First-principles data

At the r2SCAN level, Fe6SiGe2 (P-62m) shows a total magnetic moment of 13.17 μB per formula unit.
According to r2SCAN+rVV10, KLa2CuSe4 (#63) has a net moment of 0.00 μB/formula unit.
According to HSE06, PtPdCo3 (#44) (remark: another spin order may be lower) has a net magnetic moment of 6.37 μB/formula unit.
According to r2SCAN, RuCu48Sn15 (#42) (remark: the magnetic order is undecided) has a total magnetic moment of 1.41 μB per formula unit.
At the r2SCAN+rVV10 level, Fr2CsTe2 (#166) shows a magnetic moment per formula unit of 0.00 μB.
At the r2SCAN+rVV10 level, Ca5LaNi9 (#157) shows a net moment of 0.00 μB/formula unit.
At the r2SCAN level, Ba2CoP2O8 (#12) shows a total magnetic moment of 0.00 μB/formula unit.
According to r2SCAN, Sm3Hg5In (#193) (remark: 4f moments left out) has a magnetic moment of 0.00 μB per formula unit.
According to r2SCAN, Ba3ScN3 (Pnma) has a total spin moment of 0.00 μB per formula unit.
According to r2SCAN, Li2Si2O5 (LS2) (#37) has a total spin moment of 0.00 μB/formula unit.
According to PBEsol, KVF2Cl2 (P4/mmm) (remark: another spin order may be lower) has a net magnetic moment of 2.00 μB per formula unit.
At the HSE06 level, MgCd3Te4 (#38) shows a magnetic moment of 0.00 μB per formula unit.